First-principles data

MgPb<sub>3</sub>TeS<sub>2</sub>Se (P1, #1)
functional: GGA-PBEsol
mean interatomic distance between tellurium and its 6 nearest neighbouring atoms: 3.069 Å